PET-OMAD-S (machine-learned potential) gives CaNaP (space group P4/nmm) a frequency of the lowest Γ-point optical mode (negative values denote imaginary frequencies) of -53.35 1/cm. DFT-r2SCAN predicts that Sr2ZnO2Br2 (space group C2/m) (-0.5% biaxial strain in the (100) plane) has a frequency of the lowest Γ-point optical mode (negative values denote imaginary frequencies) of 62.21 1/cm, an average electronic part of the relative permittivity of 3.513 and a long-wavelength refractive index n∞ averaged over polarisation directions of 1.874.